{"compound": "DyAu2Si2", "space_group": "I4/mmm", "method": "r2SCAN", "volume of the unit cell [Å³]": 182.8, "number of atoms in the cell": 10, "volume per atom [Å³]": 18.28}
{"compound": "Sr3CaZn4O8", "space_group": "Pm", "method": "r2SCAN", "volume of the conventional unit cell (16 atoms) [Å³]": 214.8, "volume per atom [Å³]": 13.43}
{"compound": "intermetallic V2Mn3Ga", "space_group": "P-3m1", "method": "r2SCAN", "cell volume [Å³]": 81.12, "number of atoms in the cell": 6}
{"compound": "sodium aluminum selenide NaAlSe2", "space_group": "I4/mcm", "method": "PET-MAD-S 1.6 (machine-learned potential)", "cell volume [Å³]": 370.0, "number of formula units Z": 4, "volume per atom [Å³]": 23.13}
{"compound": "Cd2SnSe2S2", "space_group": "Fmm2", "method": "r2SCAN", "unit-cell volume (28 atoms) [Å³]": 793.9}
{"compound": "rutile vanadium dioxide", "method": "MACE-MPA-0 (machine-learned potential)", "remark": "doubtful: it relaxed to a cell whose proportions differ from the given one's by over 8%", "unit-cell volume (6 atoms) [Å³]": 62.04}
{"compound": "NSe2", "space_group": "Im-3", "method": "HSE06+D3(BJ)", "unit cell volume (36 atoms) [Å³]": 788.3}
{"compound": "intermetallic CoCuSn6", "space_group": "R-3", "method": "LDA", "unit-cell volume (hexagonal axes, Z = 3) [Å³]": 529.8}